1. Sn₂AuPd₃La₂ [P3m1], (101̄1) surface plane, top layer a half-occupied layer of Sn, then La: r2SCAN work function Φ 3.15 eV